Simulation summary

r2SCAN predicts that La2ScMg3 (space group P4/mmm) has a quadrupole coupling size (Sc) of 6.31 MHz and a highest NQR line (Sc) of 1.35 MHz.
r2SCAN predicts that LuSb2O4I (space group P4/mmm) has a quadrupole coupling size (Sb) of 220 MHz, a highest NQR line (Sb) of 66.1 MHz, a field gradient Vzz (O) of 7.22 ×10²¹ V/m², a field gradient's asymmetry (O) of 0.80, a quadrupole coupling size (O) of 4.47 MHz and a highest NQR line (O) of 1.22 MHz.
r2SCAN predicts that Ga1 Ni1 Sc1 (space group Pnma, No. 62) has a quadrupole coupling size (Ni) of 18.3 MHz, a highest NQR line (Ni) of 9.80 MHz, a field gradient Vzz (Ga) of 7.80 ×10²¹ V/m², a field gradient's asymmetry (Ga) of 0.20, a quadrupole coupling size (Ga) of 32.3 MHz and a highest NQR line (Ga) of 16.2 MHz.
r2SCAN+rVV10 gives C2H4ONF (space group P-1, No. 2) a quadrupole coupling size (N) of 2.79 MHz, a highest NQR line (N) of 2.33 MHz, a field gradient Vzz (F) of 28.7 ×10²¹ V/m² and a field gradient's asymmetry (F) of 0.02.
r2SCAN+rVV10 predicts that Am1 Ba1 Cu1 Se3 (space group Cmcm, No. 63) has a quadrupole coupling size (Cu) of 7.74 MHz and a highest NQR line (Cu) of 4.00 MHz.
r2SCAN+rVV10 gives Hf1 Sb1 Te1 (space group Immm, No. 71) a quadrupole coupling size (Sb) of 354 MHz, a highest NQR line (Sb) of 104 MHz, a field gradient Vzz (Te) of 2.87 ×10²¹ V/m² and a field gradient's asymmetry (Te) of 0.39.
r2SCAN+rVV10 predicts that Rb2CuPS4 (space group Fddd) has a quadrupole coupling size (Cu) of 3.26 MHz, a highest NQR line (Cu) of 1.84 MHz, a field gradient Vzz (P) of 0.53 ×10²¹ V/m², a field gradient's asymmetry (P) of 0.07, a field gradient Vzz (S) of 17.8 ×10²¹ V/m² and a field gradient's asymmetry (S) of 0.28.
r2SCAN gives Ca2 Ga1 Ni9 (space group Cmmm, No. 65) a quadrupole coupling size (Ga) of 38.2 MHz and a highest NQR line (Ga) of 20.8 MHz.
r2SCAN predicts that Al1 Cu1 Si2 Sr1 (space group I-4m2, No. 119) has a quadrupole coupling size (Cu) of 10.1 MHz, a highest NQR line (Cu) of 5.03 MHz, a field gradient Vzz (Al) of -1.41 ×10²¹ V/m², a field gradient's asymmetry (Al) of 0.00, a quadrupole coupling size (Al) of 5.00 MHz and a highest NQR line (Al) of 1.50 MHz.
r2SCAN predicts that Al3 Cu1 La1 (space group I4mm, No. 107) has a quadrupole coupling size (Cu) of 2.51 MHz and a highest NQR line (Cu) of 1.25 MHz.
r2SCAN+rVV10 gives HfNCl (space group R-3m) a quadrupole coupling size (N) of 0.331 MHz, a highest NQR line (N) of 0.248 MHz, a field gradient Vzz (Cl) of 1.16 ×10²¹ V/m², a field gradient's asymmetry (Cl) of 0.00, a quadrupole coupling size (Cl) of 2.30 MHz and a highest NQR line (Cl) of 1.15 MHz.
r2SCAN predicts that Ca12 Sn1 Zn6 (space group Im-3, No. 204) has a quadrupole coupling size (Zn) of 11.5 MHz, a highest NQR line (Zn) of 3.09 MHz and a field gradient Vzz (Sn) of 0.00 ×10²¹ V/m².